monoclinic C12H8Ag2FeN8 [C2/c] by r²SCAN+rVV10 → B/G ratio 2.56, speed of sound (longitudinal) 4.23 km/s, shear-wave speed cs 2.14 km/s, average acoustic velocity 2.40 km/s, TD 319 K, minimum lattice thermal conductivity 0.94 W/mK
half-Heusler TiPdSn [F-43m] by r²SCAN → B/G ratio 2.47, speed of sound (longitudinal) 5.12 km/s, shear-wave speed cs 2.63 km/s, average acoustic velocity 2.94 km/s, TD 325 K, minimum lattice thermal conductivity 0.79 W/mK
La4IrIn [F-43m] by r²SCAN (remark: metallic, and in good metals electrons carry most of the heat) → B/G ratio 2.99, speed of sound (longitudinal) 3.13 km/s, shear-wave speed cs 1.51 km/s, average acoustic velocity 1.69 km/s, TD 161 K, minimum lattice thermal conductivity 0.35 W/mK
YPd6O8 [Fm-3m] by r²SCAN (remark: metallic, and in good metals electrons carry most of the heat) → B/G ratio 4.68, speed of sound (longitudinal) 5.60 km/s, shear-wave speed cs 2.28 km/s, average acoustic velocity 2.58 km/s, TD 314 K, minimum lattice thermal conductivity 0.94 W/mK
orthorhombic MnPdRhS4 [Imma] by r²SCAN (remark: metallic, and in good metals electrons carry most of the heat) → B/G ratio 4.03, speed of sound (longitudinal) 5.07 km/s, shear-wave speed cs 2.19 km/s, average acoustic velocity 2.47 km/s, TD 284 K, minimum lattice thermal conductivity 0.78 W/mK
tetragonal Ba2Ag2SeSF2 [P4mm] by r²SCAN → B/G ratio 2.17, speed of sound (longitudinal) 3.83 km/s, shear-wave speed cs 2.05 km/s, average acoustic velocity 2.29 km/s, TD 244 K, minimum lattice thermal conductivity 0.57 W/mK
hexagonal MgHf4SnC2 [P-6m2] by r²SCAN (remark: metallic, and in good metals electrons carry most of the heat) → B/G ratio 1.58, speed of sound (longitudinal) 4.69 km/s, shear-wave speed cs 2.75 km/s, average acoustic velocity 3.04 km/s, TD 347 K, minimum lattice thermal conductivity 0.83 W/mK
orthorhombic VCo6Ga5 [Cmmm] by r²SCAN (remark: metallic, and in good metals electrons carry most of the heat) → B/G ratio 1.99, speed of sound (longitudinal) 5.89 km/s, shear-wave speed cs 3.23 km/s, average acoustic velocity 3.60 km/s, TD 472 K, minimum lattice thermal conductivity 1.3 W/mK
orthorhombic Sr2CuAg [Amm2] by r²SCAN (remark: metallic, and in good metals electrons carry most of the heat) → B/G ratio 1.96, speed of sound (longitudinal) 3.23 km/s, shear-wave speed cs 1.78 km/s, average acoustic velocity 1.98 km/s, TD 190 K, minimum lattice thermal conductivity 0.39 W/mK
YCu3Au2 [P6/mmm] by r²SCAN (remark: metallic, and in good metals electrons carry most of the heat) → B/G ratio 2.79, speed of sound (longitudinal) 4.15 km/s, shear-wave speed cs 2.05 km/s, average acoustic velocity 2.30 km/s, TD 267 K, minimum lattice thermal conductivity 0.70 W/mK
rhombohedral Ba2CaPd9 [R-3m] by r²SCAN (remark: metallic, and in good metals electrons carry most of the heat) → B/G ratio 3.13, speed of sound (longitudinal) 3.95 km/s, shear-wave speed cs 1.87 km/s, average acoustic velocity 2.10 km/s, TD 232 K, minimum lattice thermal conductivity 0.59 W/mK
trigonal Ca10(PO4)6S [P-3] by r²SCAN → B/G ratio 1.93, speed of sound (longitudinal) 6.94 km/s, shear-wave speed cs 3.84 km/s, average acoustic velocity 4.28 km/s, TD 544 K, minimum lattice thermal conductivity 1.5 W/mK
orthorhombic Pd2AgAu3 [Fddd] by r²SCAN (remark: metallic, and in good metals electrons carry most of the heat) → B/G ratio 3.89, speed of sound (longitudinal) 3.70 km/s, shear-wave speed cs 1.62 km/s, average acoustic velocity 1.83 km/s, TD 214 K, minimum lattice thermal conductivity 0.60 W/mK
monoclinic V6WMn2 [C2/m] by r²SCAN (remark: metallic, and in good metals electrons carry most of the heat) → B/G ratio 3.22, speed of sound (longitudinal) 6.18 km/s, shear-wave speed cs 2.90 km/s, average acoustic velocity 3.26 km/s, TD 415 K, minimum lattice thermal conductivity 1.2 W/mK
hexagonal BaAsN [P-6m2] by r²SCAN+rVV10 → B/G ratio 2.64, speed of sound (longitudinal) 3.58 km/s, shear-wave speed cs 1.80 km/s, average acoustic velocity 2.01 km/s, TD 203 K, minimum lattice thermal conductivity 0.46 W/mK
Zn2TaN3 [Cmc21] by r²SCAN → B/G ratio 2.59, speed of sound (longitudinal) 5.52 km/s, shear-wave speed cs 2.79 km/s, average acoustic velocity 3.12 km/s, TD 400 K, minimum lattice thermal conductivity 1.1 W/mK
AgBi5Nb4O18 [Cm] by r²SCAN → B/G ratio 1.36, speed of sound (longitudinal) 4.12 km/s, shear-wave speed cs 2.51 km/s, average acoustic velocity 2.77 km/s, TD 345 K, minimum lattice thermal conductivity 0.89 W/mK
Y6GeP2S3 [C2/m] by r²SCAN (remark: metallic, and in good metals electrons carry most of the heat) → B/G ratio 1.46, speed of sound (longitudinal) 5.97 km/s, shear-wave speed cs 3.58 km/s, average acoustic velocity 3.96 km/s, TD 417 K, minimum lattice thermal conductivity 0.91 W/mK
rhombohedral Er2Rh3Ge [R-3m] by r²SCAN (remark: metallic, and in good metals electrons carry most of the heat) → B/G ratio 2.63, speed of sound (longitudinal) 4.50 km/s, shear-wave speed cs 2.26 km/s, average acoustic velocity 2.54 km/s, TD 292 K, minimum lattice thermal conductivity 0.75 W/mK
HfZrON2 [I4mm] by r²SCAN → B/G ratio 3.79, speed of sound (longitudinal) 6.08 km/s, shear-wave speed cs 2.69 km/s, average acoustic velocity 3.03 km/s, TD 347 K, minimum lattice thermal conductivity 0.94 W/mK
monoclinic Pd7Pt3 [C2/m] by r²SCAN (remark: metallic, and in good metals electrons carry most of the heat) → B/G ratio 3.49, speed of sound (longitudinal) 4.40 km/s, shear-wave speed cs 2.00 km/s, average acoustic velocity 2.26 km/s, TD 272 K, minimum lattice thermal conductivity 0.77 W/mK
hexagonal Sc4SiC2Bi [P-6m2] by r²SCAN (remark: metallic, and in good metals electrons carry most of the heat) → B/G ratio 1.60, speed of sound (longitudinal) 6.02 km/s, shear-wave speed cs 3.52 km/s, average acoustic velocity 3.90 km/s, TD 446 K, minimum lattice thermal conductivity 1.1 W/mK
SrHfPt2Al [I-4m2] by r²SCAN (remark: metallic, and in good metals electrons carry most of the heat) → B/G ratio 3.19, speed of sound (longitudinal) 3.72 km/s, shear-wave speed cs 1.75 km/s, average acoustic velocity 1.97 km/s, TD 210 K, minimum lattice thermal conductivity 0.52 W/mK